monoclinic CaLa3Ti4O12 [Pm]
functional: HSE06
mean density of states in a window of roughly ±0.4 eV centred on E_F: 0.307 states/eV per atom

Ge(110) (Fd-3m) on AlP(110) (F-43m)
functional: HSE06
ΔE_v (Ge relative to AlP): 1.79 eV

tetragonal ordered W0.625Mo0.375 [P4/mmm]
functional: r2SCAN
interband contribution to ε_2 at 0.5 eV: 23
interband contribution to ε_2 at 0.75 eV: 24
interband contribution to ε_2 at 1 eV: 21
interband contribution to ε_2 at 1.25 eV: 18
interband contribution to ε_2 at 1.5 eV: 19
interband contribution to ε_2 at 2 eV: 28

triclinic C18H18N4O10S2 [P-1]
functional: r²SCAN+rVV10 shifted to the HSE06 gap
refractive index at 589 nm in a direction 42° from the b axis: 1.63
n(589 nm) at 32° from the a axis: 1.88
n (λ = 589 nm, E at 41° to c): 2.01

tetragonal Pb4MnSe2Te3 [I4mm]
functional: PET-OMat-S (machine-learned potential)
remark: not the ground state; without LO-TO splitting
highest Γ-point phonon frequency: 172 1/cm

HTB-iron trifluoride
functional: r²SCAN+U
Fe RMS displacement per axis at 0 K: 0.040 angstrom
F RMS displacement per axis at 0 K: 0.066 angstrom

triclinic CoMn7(PO4)12 [P1]
functional: r²SCAN+U
P–O nearest-neighbor distance: 1.51 angstrom
Mn–O nearest-neighbor distance: 1.85 angstrom
Co–O nearest-neighbor distance: 1.86 angstrom

hexagonal V4InC3 [P63/mmc]
functional: r2SCAN
3d-projected electron count per V site in the occupied bands: 3.8
occupied V 3d band center relative to the Fermi level: -3.08 eV
5s-projected electron count per In site in the occupied bands: 1.1
occupied In 5s band center relative to the Fermi level: -6.36 eV
5p-projected electron count per In site in the occupied bands: 2.3
occupied In 5p band center relative to the Fermi level: -3.96 eV